First-principles data

compound, symmetry, case, theory, isomer shift (IS) at the Fe site relative to α-Fe [mm/s], electric quadrupole splitting at the iron nucleus [mm/s], electric field gradient V_zz at Fe [×10²¹ V/m²], asymmetry parameter of the electric field gradient at Fe, μ_spin in the Fe atomic sphere [Bohr magnetons]
FeNi15Cu4, P4/mmm, 57Fe Mössbauer resonance, r²SCAN, -0.05, -0.09, -0.51, 0.00, 3.13